Calculated properties

* tetragonal B2NP (P-4m2, #115): B3LYP calculated min. direct gap 2.179 eV